DFT results

MnGeTe₄ (space group No. 12) / r2SCAN+rVV10 / average Te-site bond length (3 nearest neighbors) 2.774 Å